r2SCAN run on triclinic Y-Co-Sn compound YCoSn2 (space group P-1) finished: hull distance = 93 meV atom⁻¹, cohesion energy = 4.23 eV per atom, density of states at the Fermi energy = 0.30 per eV per atom, Sommerfeld parameter γ from the bare DOS at E_F = 2.80 mJ/(mol K²), ρ = 7.24 g/cc, formation energy per atom including spin-orbit coupling = -0.387 eV per atom